{"formula": "CsLaNi8P8Sr2", "sg": "P4/nmm, No. 129", "xc": "DFT (r2SCAN)", "bulk elastic modulus [GPa]": 74}
{"formula": "1L PdSe2 contacted by NbN(100)", "xc": "r2SCAN+rVV10 with HSE06 band edges", "remark": "the sheet didn't stay whole; this method failed a lab check: a barrier's change between two contacts, against spectra", "ΦBn [eV]": 0.766, "ΦBp [eV]": 1.479}
{"formula": "ZnV2O6", "sg": "Pbcn", "case": "Mo on V's site", "xc": "r2SCAN with HSE06 band edges", "remark": "further charges may be stable", "emission FWHM at 300 K for hole capture in charge state 0 [eV]": 0.61}
{"formula": "Ag8Cu4La", "sg": "I4/mmm, No. 139", "xc": "DFT (r2SCAN)", "real part ε1 of the complex permittivity for 633 nm light": -13, "imaginary relative permittivity (2nk) at 633 nm": 8.8}
{"formula": "TiZnZr", "sg": "P4/nmm, No. 129", "xc": "DFT (r2SCAN)", "shear modulus [GPa]": 42.2, "elastic modulus [GPa]": 111, "Poisson ratio": 0.32, "mass per unit volume [g/cm3]": 6.25, "bulk modulus under hydrostatic loading [GPa]": 104, "A^U": 0.70}
{"formula": "Ca3Pd6Sn2Pb", "sg": "C2/m", "xc": "DFT (PBEsol)", "mass per unit volume [g/cm3]": 8.113, "average nearest-neighbor distance [Å]": 2.752, "lattice parameter a [Å]": 7.976, "b-axis length [Å]": 13.81, "lattice constant c [Å]": 5.202, "conventional-cell β [degrees]": 120.7}
{"formula": "BaSi3Zn", "sg": "I-4m2, No. 119", "xc": "r2SCAN-L", "calculated energy band gap [eV]": 0.00}
{"formula": "Ba2O5RbTa", "sg": "Immm, No. 71", "xc": "r2SCAN + SOC", "valence-band spin splitting [meV]": 0.00, "spin-splitting parameter α of the valence band [eV Å]": 0.00, "energy separation of the spin-split conduction bands [meV]": 0.00, "conduction band spin splitting parameter αc [eV Å]": 0.00}
{"formula": "Ag2CdSnTe4", "sg": "I-4", "xc": "hybrid DFT (HSE06)", "calculated lowest direct bandgap [eV]": 0.75}
{"formula": "Ni5Ta", "sg": "F-43m, No. 216", "xc": "r2SCAN+rVV10", "DOS within ~0.2 eV of EF [states/eV per atom]": 0.680}
{"formula": "CsKS3Ti", "sg": "C2/c, No. 15", "xc": "r2SCAN+rVV10", "energy above the hull (EAH) [meV per atom]": 32, "cohesive energy [eV/atom]": 4.24, "mass per unit volume [g/cm3]": 3.05}
{"formula": "CaIrRuSi2", "sg": "I-4m2", "xc": "hybrid DFT (HSE06)", "min. optical phonon freq. at Γ (imag. as negative) [1/cm]": 165.8}
{"formula": "K2SrCl4", "sg": "Pbam", "xc": "r2SCAN+rVV10 shifted to the HSE06 gap", "optical absorption edge at 1 μm⁻¹ (direct transitions only) [eV]": 6.60, "calculated absorption edge offset above Eg [eV]": 0.07, "optical absorption edge at 10 μm⁻¹ (direct transitions only) [eV]": 7.56, "α at 589 nm (direct transitions only) [per μm]": 0.00, "ideal PCE at 0.5 μm absorber thickness (direct transitions only) [%]": 0.0}
{"formula": "BaBr6KY", "sg": "P-31c, No. 163", "xc": "r2SCAN+rVV10", "average QTAIM atomic volume of K [Å3]": 22.5, "average QTAIM atomic volume of Ba [Å3]": 28.9, "average QTAIM atomic volume of Y [Å3]": 14.7, "average QTAIM atomic volume of Br [Å3]": 44.7}
{"formula": "IrLa4Mg", "sg": "F-43m, No. 216", "xc": "DFT (r2SCAN)", "remark": "metallic, and in good metals electrons carry most of the heat", "B/G ratio": 2.58, "longitudinal sound velocity [km/s]": 3.23, "transverse sound velocity [km/s]": 1.63, "vm [km/s]": 1.83, "T_Debye [K]": 173, "minimum lattice thermal conductivity κ_min [W m-1 K-1]": 0.36}
{"formula": "Mg2GaAl", "sg": "P4/mmm", "xc": "DFT (r2SCAN)", "spectral position of the reflectivity minimum [nm]": 690, "reflectivity at the dip wavelength [%]": 67}